Calculated properties

At the optB88-vdW level, the (100) face of CuRh3 (#139) (5.6 Å thick layer) (remark: doubtful) shows a D(E) averaged from about 0.2 eV below to about 0.2 eV above E_F of 1.700 states/eV per atom.
According to r2SCAN, In5ScLa6 (#10) has a total magnetic moment per atom of 0.00 μB/atom.
At the r2SCAN with HSE06 band edges level, a F substitutional on O in normal spinel TiMg2O4 (growth conditions giving the lowest defect formation energy) shows a formation energy ΔE_f with the Fermi level at the center of the bandgap of -0.25 eV.
According to HSE06, a Ge vacancy neighboring an As substitutional on Si in zinc-blende SiGe (long-range-ordered alloy) (remark: As_Si–v_Ge(0) can rearrange into a lower defect; v_Ge(0) can rearrange into a lower defect) has a complex binding energy for E_F at the VBM (energy released on pairing) of 0.77 eV and a complex binding energy for neutral defects (energy released on pairing) of 1.87 eV.
At the HSE06+SOC level, Pt3PdSe8 (#166) shows an a-axis Seebeck coefficient α_a (undoped, T = 300 K) of -162 μV K⁻¹, an a-axis Seebeck coefficient α_a (undoped, T = 600 K) of -105 μV K⁻¹, an a-axis Seebeck coefficient α_a (undoped, T = 900 K) of -78 μV K⁻¹, a Seebeck coefficient S_c of the undoped material at 300 K of 1 μV K⁻¹, a Seebeck coefficient S_c of the undoped material at 600 K of -20 μV K⁻¹ and a Seebeck coefficient S_c of the undoped material at 900 K of -29 μV K⁻¹.
According to r2SCAN+rVV10, C21H16Cl2O (#15) has an electric field gradient V_zz at O of -17.6 ×10²¹ V/m², an asymmetry parameter of the electric field gradient at O of 0.12, a magnitude of the O quadrupole coupling constant of 10.9 MHz, a maximum oxygen nuclear quadrupole resonance (NQR) frequency of 3.26 MHz, an electric field gradient V_zz at Cl of 34.4 ×10²¹ V/m² and an asymmetry parameter of the electric field gradient at Cl of 0.15.
According to r2SCAN, alpha-SrSiO3 (#15) has a lowest Γ-point phonon frequency excluding acoustic modes (imaginary reported as negative) of 89.43 cm⁻¹, a mean electronic dielectric constant ε_∞ of 2.635 and an orientationally averaged refractive index in the long-wavelength limit of 1.623. In experiments on it, the refractive index is 1.599 (at 589 nm, middle principal value).
According to r2SCAN+rVV10, MnTl2SnPo4 (I-42m) has an E_above_hull of 0.0 meV per atom, an energy of cohesion of 2.91 eV/atom, a ρ_calc of 8.72 g/cm^3 and an E_form (SOC) of -0.153 eV/atom.
At the r2SCAN level, AuLa8Ge5 (#82) shows a C16 of -3.8 GPa.
At the r2SCAN+rVV10 level, NbAgCs2S4 (#70) (at T = 300 K) shows a lattice contribution to the thermal conductivity parallel to a of 0.78 W m⁻¹ K⁻¹, a lattice thermal conductivity along [010] of 0.38 W m⁻¹ K⁻¹ and a κ_L along c of 0.35 W m⁻¹ K⁻¹.
At the r2SCAN+rVV10 and r2SCAN level, PtO2 (P63mc) shows a C11 of 391 GPa, a C12 of 117 GPa, a C13 of 37.1 GPa, a C33 of 60.1 GPa and a C44 of 21.4 GPa.
According to a learned potential, on slabs that it relaxed and DFT didn't, Zr6GeN2Te (#59) has an average surface energy of the equilibrium crystal shape from slabs relaxed with a machine-learned potential rather than DFT of 1.74 J/m2, a surface area share of the dominant form in the equilibrium morphology (slabs relaxed by ML potential, not DFT) of 26 %, an equilibrium crystal shape (ECS) flatness (slabs relaxed by ML potential, not DFT) of 1.39, an equilibrium crystal shape (ECS) elongation from MLFF-relaxed slabs without DFT relaxation of 1.19 and a Wulff particle sphericity Ψ (surface slabs relaxed by a machine-learning force field, not DFT) of 0.92.